Computed values

compound  space group  functional  energy above the convex hull [meV/atom]  energy of cohesion [eV/atom]  D(EF) [per eV per atom]  bare Sommerfeld coefficient [mJ/(mol K²)]  D_calc [g/cm³]  formation energy with SOC [eV/atom]
GaLa₄Se₂Te  P2/m, No. 10  r2SCAN+rVV10  50  5.23  0.56  10.48  6.22  -1.748